DD-r2SCANH predicts that Rb2AgRhF6 (Fm-3m) (remark: doubtful: the step to a band edge, which was taken from another method's bands, may not hold here) has a calculated minimum vertical band gap of 5.699 eV.
r2SCAN+rVV10 and HSE06 gives CuZrF₆·4H₂O (P2₁/c) a band center of the strongest IR absorption of 3445 1/cm, an intensity of the strongest infrared line of 2797 km/mol, a total infrared intensity of 14420 km/mol and a highest LO frequency of the IR-active modes of 3577 1/cm.
r2SCAN+rVV10 gives BaV2O2F8 (P-1) (at 600 K) a third-order force as a percentage of the second-order force for classical thermal displacements of 22, a percentage of the inverse lifetime of heat-carrying phonons due to four-phonon collisions of 23 and a coherence contribution to lattice thermal conductivity in percent of 35.
DFT-r2SCAN gives YMg₂Au₄Zn (R-3m) a ρ × λ (worst axis) of 13.2 ×10⁻¹⁶ Ω m².
DFT-r2SCAN gives Ca₂RhPdP₂ (Pmc2₁) an interband ε_2 at 3 eV of 9.7 and an interband ε_2 at 5 eV of 5.3.
r2SCAN+rVV10 with HSE06 band edges predicts that zirconia (110) (Fm-3m) with a potassium tetrafluoroaluminate (001) (P4/mbm) overlayer has a valence band lineup (KAlF₄ measured from ZrO₂) of -3.76 eV and a conduction band lineup (KAlF₄ measured from ZrO₂) of 0.94 eV.
DFT-r2SCAN predicts that Rb₂GeH₂ (P-1) (remark: the magnetic order is undecided) has a magnetic moment of 0.04 μB/atom.
r2SCAN with HSE06 band edges predicts that the silicon (110)–Zr₅Si₃ interface, with Ge segregated at the interface (remark: this method failed its lab check) has an n-type barrier height of 0.27 eV and a p-type barrier height of 0.85 eV.
DFT-r2SCAN gives Y₃Ir (Pnma) a volume-normalised absorption cross-section of a small spherical particle in water over 400–700 nm of 18 μm²/μm³ and a volume-normalised absorption cross-section of a small spherical particle in water over 700–1350 nm of 6.6 μm²/μm³.
r2SCAN with HSE06 band edges gives interstitial Mo in Y6MoO12 (R-3) (remark: further charges may be stable) a trap level E_t − E_v (+6/+5) of 1.77 eV, a trap depth E_c − E_t (+6/+5) of 1.87 eV, a trap level E_t − E_v (+5/+4) of 2.31 eV, a trap depth E_c − E_t (+5/+4) of 1.33 eV, a trap level E_t − E_v (+4/+3) of 2.50 eV and a trap depth E_c − E_t (+4/+3) of 1.15 eV.
r2SCAN+U gives Ba₂MnScO₆ (Fm-3m) an ε_1 at 633 nm of 4.5 and an ε_2 at 633 nm of 0.24.
DFT-HSE06 predicts that the (11-2) surface of LaSbO4 (P21/c) (ending in half a plane of O over O, 2 O, half a plane of O and Sb2O, from the bulk band edges) has a surface ionisation energy of 7.94 eV.
DFT-HSE06 gives KClF₆ (R-3) a calculated minimum direct band gap of 4.52 eV and a calculated SOC-corrected band gap of 4.48 eV.
r2SCAN+rVV10 gives K₈H₃Br₄Cl (R-3m) a H-site V_zz of -0.016 ×10²¹ V/m², an EFG asymmetry (H) of 0.38, an absolute value of eQV_zz/h at the hydrogen nucleus of 0.0011 MHz, a highest nuclear quadrupole resonance frequency of hydrogen of 0.0009 MHz, a Cl-site V_zz of -1.10 ×10²¹ V/m² and an EFG asymmetry (Cl) of 0.00.
DFT-PBEsol gives Mg₄HgSeTe₄ (Imm2) a V/N of 32.2 Å³ per atom.
DFT-PBEsol predicts that Mg₂Ge₃ZnS₆ (P2/m) (at 6 GPa) has a V/N of 16.8 Å³ per atom.
r2SCAN+rVV10 gives I41md NbP(103) on Pm-3m YAg(110) a W_sep of 2.51 J/m², a shortest interatomic distance across the interface of 2.41 Å and a contact potential of 1.64 eV.
DFT-r2SCAN predicts that Y₃Ag₂Ga (P-3m1) has a closest Y–Ag contact distance of 3.12 Å and a closest Y–Ga contact distance of 3.12 Å.
DFT-r2SCAN gives Ca₆Si₃O₁₁(OH)₂ (P-1) a single-crystal elastic constant C44 of 44.2 GPa, a single-crystal elastic constant C55 of 53.5 GPa, a single-crystal elastic constant C66 of 39.9 GPa, a single-crystal elastic constant C14 of -4.7 GPa, a single-crystal elastic constant C15 of -1.2 GPa and a single-crystal elastic constant C16 of 7.6 GPa.
r2SCAN+rVV10 gives KPdPSe₄ (I4/mcm) a K-site V_zz of 0.83 ×10²¹ V/m², an EFG asymmetry (K) of 0.00, an absolute value of eQV_zz/h at the potassium nucleus of 1.20 MHz, a highest nuclear quadrupole resonance frequency of potassium of 0.602 MHz, a P-site V_zz of -1.14 ×10²¹ V/m² and an EFG asymmetry (P) of 0.00.
r2SCAN shifted to the HSE06 gap predicts that Y(OH)2F (P21/m) has a long-wavelength refractive index of 1.66, an ion-clamped dielectric constant of 2.76, a refractive index n (λ = 589 nm) of 1.68, a Δn (long-wavelength limit) of 0.011, an optical birefringence at 589 nm of 0.012 and an Abbe number of 70.
DFT-r2SCAN predicts that KYO₂ (R-3m) has a V/N of 16.0 Å³ per atom.
DFT-r2SCAN predicts that Cu₂ZnSiSe₃S (Cm) has a modulus of rigidity of 33 GPa and a Young's modulus E of 86 GPa.
r2SCAN+rVV10 predicts that Li₂BaThBr₈ (P2/m) has an electron band mass of 18.00 m_e.